Computed values

NbFe6Ga5 (Cmmm)
functional: BEEF-vdW
volume of the conventional unit cell: 309.1 Å³
number of formula units Z: 2

La2GaSi (Pmc21)
functional: DFT-r2SCAN
unit cell volume (Z = 2): 215.0 Å³
volume per atom: 26.87 Å³

Hf5ScRh4 (P4/mmm)
functional: DFT-PBEsol
unit cell volume: 177.5 Å³
number of atoms in the cell: 10
volume per atom: 17.75 Å³

Cd2HgSSe2 (P1)
functional: DFT-r2SCAN
unit cell volume: 334.3 Å³
number of formula units Z: 2